MACE-MPA-0 (machine-learned potential) gives V2ZrCo3 (P4/mmm) a unit cell volume of 79.70 Å³ and a number of formula units Z of 1.
AM05 predicts that NaCl-type gallium phosphide has a volume of the unit cell of 131.0 Å³, a number of atoms in the cell of 8 and a volume per atom of 16.38 Å³.
LDA gives YPdZnSi2 (I-4m2) a unit cell volume (Z = 2) of 161.0 Å³.
BEEF-vdW gives tetragonal Cu3Nb5 (P4/mmm) a cell volume of 128.5 Å³ and a number of atoms in the cell of 8.
HSE06 predicts that Mg2Hg2SSe3 (P3m1) has a unit cell volume of 216.0 Å³ and a number of formula units Z of 1.
B3LYP predicts that triclinic AcBa13LaO42Sn13 (P1) has a cell volume V (70 atoms) of 1044 Å³ and a volume per atom of 14.92 Å³.
PBE+U gives orthorhombic F3HgMn (Cmcm) a volume of the unit cell of 339.2 Å³, a number of atoms in the cell of 20 and a volume per atom of 16.96 Å³.
r²SCAN predicts that monoclinic Ag2AlTe4Zn (C2) has a volume of the conventional unit cell (Z = 2) of 484.3 Å³.